Task: estimate the r²SCAN+rVV10 result for hexagonal Zr₃Al₃C₅(0001) grown on cubic CdF₂(111).
Answer: shortest film–substrate distance 1.76 Å and interface dipole barrier -1.37 eV

Task: estimate the r²SCAN+rVV10 shifted to the HSE06 gap result for HgZnTe2 in I-42d.
Answer: refractive index perpendicular to the c axis at 589 nm 3.53 and index of refraction along c at a wavelength of 589 nm 3.45

Task: estimate the r2SCAN result for Li1 S3 Sb1 Sr1 in P2₁/c.
Answer: principal EFG component Vzz at the Li site -0.079 ×10²¹ V/m², electric field gradient asymmetry η at the lithium nucleus 0.83, modulus of the lithium nuclear quadrupole coupling e²Qq/h 0.076 MHz, highest NQR transition frequency for Li 0.042 MHz, principal EFG component Vzz at the Sr site -3.23 ×10²¹ V/m² and electric field gradient asymmetry η at the strontium nucleus 0.59

Task: estimate the r²SCAN+rVV10 result for Bi3 S6 Sc1 in P2₁/m.
Answer: mean Bader charge on bismuth atoms 1.34 e, mean Bader charge on scandium atoms 1.88 e and mean Bader charge on sulfur atoms -0.98 e